- IrLi in P-6m2: phonons alone in PBEsol, at 300 K mean free path of electrons at 300 K 8.7 nm
- Cd4AuCsAs2 in R-3m: phonons alone in PBEsol, at 300 K mean free path of electrons at 300 K 29.6 nm